First-principles data

[rVV10] C2H4N4 (Cc): cell volume = 384.4 Å³, number of atoms in the cell = 40, volume per atom = 9.609 Å³
[PET-MAD-S 1.6 (machine-learned potential)] Li2SnF6 (P-31m, No. 162): cell volume (9 atoms) = 95.36 Å³, volume per atom = 10.60 Å³
[HSE06+D3] Bi2S3 (Pnma, No. 62): cell volume (Z = 4) = 472.6 Å³
[r2SCAN+U] ScV3O6 (P1): cell volume = 105.2 Å³, number of formula units Z = 1, volume per atom = 10.52 Å³
[HSE06+D3] TaFe2 (P63/mmc, No. 194): cell volume = 163.3 Å³, number of atoms in the cell = 12
[SevenNet-0 (machine-learned potential)] Au2GePSb (Amm2, No. 38) (remark: doubtful: it relaxed to a cell whose proportions differ from the given one's by over 8%): cell volume (Z = 4) = 479.8 Å³, volume per atom = 23.99 Å³
[GGA-PBE] Ag2InGaTe4 (I-4): cell volume = 533.0 Å³, number of formula units Z = 2
[r²SCAN] Sr2Ag7In12 (P-6, No. 174): cell volume = 500.4 Å³, number of atoms in the cell = 21
[GGA-PBEsol] Co5CuAl4 (P4/mmm, No. 123): cell volume = 111.5 Å³, number of formula units Z = 1, volume per atom = 11.15 Å³
[r2SCAN+rVV10] TiTa2S6 (P-31m, No. 162): cell volume = 174.8 Å³, number of formula units Z = 1
[r²SCAN] CsCl-type TiCo: cell volume (2 atoms) = 26.68 Å³
[MS-PBEl] CaSiN2 (Cmce): cell volume (Z = 8) = 412.4 Å³, volume per atom = 12.89 Å³
[PET-OMAD-S (machine-learned potential)] Ag4AlGa3Se8 (P1, No. 1): cell volume = 388.5 Å³, number of atoms in the cell = 16, volume per atom = 24.28 Å³
[SevenNet-0 (machine-learned potential)] rock-salt BaSe (Fm-3m, No. 225): cell volume (8 atoms) = 294.6 Å³
[GGA-PBEsol] CdCuGe2P3As (P1): cell volume = 166.9 Å³, number of atoms in the cell = 8, volume per atom = 20.86 Å³
[r²SCAN] Ba4CaSi2Sb (I4/mcm, No. 140): cell volume (32 atoms) = 1195 Å³
[r²SCAN] Sr2CuS3 (Immm): cell volume (Z = 2) = 283.5 Å³
[r²SCAN] ThZrN2Se (P3m1, No. 156): cell volume (Z = 1) = 89.40 Å³
[r²SCAN] Ba4NiGa3 (Pmm2, No. 25): cell volume = 263.8 Å³, number of formula units Z = 1
[r²SCAN] Cs4Cu2PdS6 (C2/m, No. 12): cell volume (Z = 2) = 836.9 Å³
[r²SCAN] CsMg4Ga2Ge2 (P4/mmm, No. 123): cell volume = 209.0 Å³, number of formula units Z = 1
[r2SCAN+rVV10] Pt2ScInTe5 (P-3m1): cell volume = 938.5 Å³, number of atoms in the cell = 36
[PET-MAD-S 1.6 (machine-learned potential)] Sc2InGa3N6 (Amm2, No. 38): cell volume (24 atoms) = 255.5 Å³
[WC] half-Heusler ScRhTe: cell volume (12 atoms) = 243.1 Å³
[mBEEF] W5TiAl2 (P-4m2, No. 115): cell volume (8 atoms) = 120.2 Å³
[r²SCAN] LiPd2Al (Fm-3m, No. 225): cell volume = 214.1 Å³, number of formula units Z = 4
[r²SCAN] Sc4ZrN5 (Immm, No. 71): cell volume = 229.9 Å³, number of formula units Z = 2
[r²SCAN] Co2Ni3As2 (Ibam): cell volume (28 atoms) = 321.4 Å³
[r2SCAN+rVV10] GaAlSeS (P3m1, No. 156): cell volume = 92.92 Å³, number of formula units Z = 1, volume per atom = 23.23 Å³
[PBE+U] Mg2CrMn2O8 (Pmn21, No. 31): cell volume = 276.6 Å³, number of atoms in the cell = 26
[r2SCAN+U] LaCu2O4 (C2/c, No. 15): cell volume (28 atoms) = 337.7 Å³
[GGA-PBE] MgCdSe2 (P63mc, No. 186): cell volume = 226.6 Å³, number of atoms in the cell = 8